Calculated properties

- orthorhombic ordered TaW0.5Mo0.5Al6 (Pmmm): EAM (force field) unit cell volume (16 atoms) 269.2 Å³
- monoclinic ZnAg2Si2 (C2/m): r2SCAN+D3(BJ)-ATM unit cell volume 176.9 Å³, number of atoms in the cell 10, volume per atom 17.69 Å³
- Mg3ZnY2Si4 (Fmmm): r2SCAN unit cell volume 776.5 Å³, number of formula units Z 4, volume per atom 19.41 Å³
- monoclinic ordered PdGe0.5Si0.5 (P21): r2SCAN (remark: doubtful: it relaxed to a cell whose proportions differ from the given one's by over 8%) unit cell volume (8 atoms) 128.2 Å³, volume per atom 16.03 Å³
- tetragonal AgLiO (I4/mmm): r2SCAN+rVV10 unit cell volume 311.5 Å³, number of formula units Z 8, volume per atom 12.98 Å³
- inverse spinel Cd2SnO4 (Imma): r2SCAN unit cell volume 392.0 Å³, number of formula units Z 4, volume per atom 14.00 Å³
- orthorhombic InCuSrS3 (Cmcm): r2SCAN+rVV10 unit cell volume 491.5 Å³, number of atoms in the cell 24, volume per atom 20.48 Å³
- cubic Ga4NbZr (F-43m): HSE06 unit cell volume (Z = 4) 388.8 Å³
- low quartz (silica): non-SCC DFTB (tight binding) unit cell volume 110.7 Å³, number of atoms in the cell 9
- monoclinic InSe2 (C2/m): HSE06+D3 unit cell volume (Z = 4) 316.0 Å³, volume per atom 26.34 Å³
- monoclinic WTi3Si8 (Cm): r2SCAN unit cell volume 337.1 Å³, number of formula units Z 2
- Sn6S5 (C2/m): PBEsol unit cell volume (22 atoms) 518.3 Å³, volume per atom 23.56 Å³
- orthorhombic nickel germanide: MACE-MPA-0 (machine-learned potential) unit cell volume (Z = 4) 109.7 Å³
- tetragonal RuLaC2 (P41): PET-OMAD-S (machine-learned potential) unit cell volume 236.1 Å³, number of atoms in the cell 16
- orthorhombic MnTi3 (Immm): r2SCAN unit cell volume 121.2 Å³, number of atoms in the cell 8
- monoclinic GaIn3TeSe2S (Pm): rev-vdW-DF2 unit cell volume 235.5 Å³, number of formula units Z 1, volume per atom 29.44 Å³
- Magnéli phase V5O9: rev-vdW-DF2 unit cell volume (Z = 2) 279.7 Å³
- tetragonal ordered Sn0.25Ge0.75 (P-4m2): PBE unit cell volume 109.9 Å³, number of atoms in the cell 4
- hexagonal PbMgNa2 (P63/mmc): MACE-MPA-0 (machine-learned potential) unit cell volume (Z = 2) 232.4 Å³
- triclinic Sb3O5F3 (P1): r2SCAN+D4 unit cell volume (Z = 1) 163.3 Å³
- BaHfTi2O7 (Imma): r2SCAN unit cell volume (44 atoms) 542.0 Å³, volume per atom 12.32 Å³
- antiperovskite PbSr3O: r2SCAN+rVV10 unit cell volume 135.8 Å³, number of formula units Z 1
- MgVNi6 (P4/mmm): r2SCAN unit cell volume 89.76 Å³, number of atoms in the cell 8
- tetragonal AlPbPt6 (P4/mmm): r2SCAN-L unit cell volume (8 atoms) 130.9 Å³, volume per atom 16.36 Å³